Computed values

1. niobium cobalt silicide (NbCoSi) (space group Pnma), (001) slab, Co-terminated, with Si beneath: r²SCAN specific surface energy 3.05 J/m²
2. LaDyTi₂O₅S₂ (space group C2/m): r²SCAN (remark: without LO-TO splitting) maximum zone-center phonon frequency (no LO-TO splitting) 883 1/cm
3. strontium calcium bismuth nitride (SrCa₂BiN) (space group P4/mmm), Li_Sr defect: DD-RSH-CAM E(0/-) - E_VBM 0.00 eV, E_CBM - E(0/-) 0.83 eV
4. bismuth niobium oxide (Bi₅Nb₃O₁₅) (space group Pnc2), (010) slab, O-terminated, with a half-occupied layer of O and O beneath: r2SCAN+rVV10 specific surface energy 1.15 J/m²
5. lanthanum palladium silicide (La₂PdSi₃) (space group Fmmm): r²SCAN shear modulus μ 59.2 GPa, elastic modulus 147 GPa, Poisson ratio 0.24, volumetric mass density 5.88 g/cc, B 93.9 GPa, universal elastic anisotropy index 0.14
6. GeSi₈C (space group R3m): vdW-DF3-opt2 density of states within about 0.2 eV of the Fermi energy 0.075 states/eV per atom
7. sodium indium iridium sulfide (Na₂InIrS₄) (space group R3̄m): r²SCAN bulk modulus 66 GPa
8. Y-Co-Sn compound Y₃Co₆Sn₅ (space group Immm): r²SCAN volume per atom 18.6 Å3/atom
9. β-In0.5Ga1.5O3/β-In0.25Ga1.75O3 on β-In0.5Ga1.5O3(010): a dielectric-dependent hybrid + spin-orbit coupling conduction band step from β-In₀.₅Ga₁.₅O₃ to β-In₀.₂₅Ga₁.₇₅O₃ 0.173 eV, computed bandgap of β-In₀.₅Ga₁.₅O₃ 4.401 eV, computed bandgap of β-In₀.₂₅Ga₁.₇₅O₃ 4.590 eV
10. MgHgZnCdS₄ (space group Cm): PBEsol+D3(BJ) hole effective mass mh* harmonically averaged over directions 0.314 mₑ
11. lithium formate monohydrate (space group Pna2₁): r2SCAN+rVV10 volume per atom 9.2 Å3/atom
12. ZnCr2F12 (space group P-1): r2SCAN+U+rVV10 E_VBM − E_VBM(opposite spin) 0.82 eV, E_CBM(opposite spin) − E_CBM 0.89 eV
13. Sr-Cu-Zn compound Sr₂Cu₃Zn (space group Fmmm): r²SCAN elastic tensor component C11 56.4 GPa, elastic tensor component C12 32.0 GPa, elastic tensor component C13 32.9 GPa, elastic tensor component C22 84.5 GPa, elastic tensor component C23 43.2 GPa, elastic tensor component C33 84.4 GPa
14. β-AlGaO3/β-Ga2O3 on β-Ga2O3(010): a dielectric-dependent hybrid + spin-orbit coupling (remark: this method failed a lab check: barrier for holes) valence band step from β-Ga₂O₃ to β-AlGaO₃ -0.017 eV
15. Y-Ru-Rh compound Y₃RuRh₂ (space group Cmmm): r²SCAN minimum yttrium–ruthenium bond distance d_min 2.93 Å, minimum yttrium–rhodium bond distance d_min 2.94 Å
16. Y₅P₄S (space group I4/m): r²SCAN ħω_p,a 3.6 eV, c-axis plasma frequency 3.7 eV